According to r2SCAN+rVV10, Pb3ZrO5 [P4/nmm] has a unit-cell volume (Z = 2) of 301.5 Å³.
According to HSE06+D3, OSeTe [P21/m, monoclinic] has a unit-cell volume (Z = 2) of 128.5 Å³.
At the DFT-r2SCAN level, TCP (Ca3(PO4)2) [R-3, rhombohedral] shows a unit-cell volume (hexagonal axes) of 444.2 Å³ and a number of atoms in the cell of 39.
At the DFT-HSE06 level, Al5As4N [R3m, rhombohedral] shows a unit-cell volume (hexagonal axes) of 606.4 Å³ and a number of formula units Z of 3.